First-principles data

When BiNbO2(SeO3)2 (Aem2, no. 39) is calculated with DD-RSH-CAM with spin-orbit coupling, the theoretical DD-RSH-CAM Eg(min. direct) − Eg(fundamental) is 0.28 eV.